* Li₃B₅O₉ [C2]: DFT-r2SCAN cell volume (34 atoms) 410.0 Å³
* Mn₂OsN [P-6m2]: DFT-r2SCAN volume of the unit cell (Z = 1) 43.76 Å³
* Ni₇Ge [Fm-3m]: MS-B86bl unit cell volume (Z = 4) 345.9 Å³
* LaCuSn₃ [I4mm]: DFT-r2SCAN conventional cell volume (10 atoms) 251.8 Å³, volume per atom 25.18 Å³
* BaMnS₂ [Pnma]: DFT-r2SCAN unit cell volume 406.4 Å³, number of atoms in the cell 16
* W3Ru5 [P-6m2]: DFT-PBEsol conventional cell volume (8 atoms) 114.0 Å³, volume per atom 14.24 Å³
* RuAl₂ [I4/mmm]: PET-OMAD-S (machine-learned potential) cell volume (Z = 2) 81.96 Å³
* La₂InO₂ [I4/mmm]: DFT-r2SCAN unit cell volume 242.1 Å³, number of atoms in the cell 10, volume per atom 24.21 Å³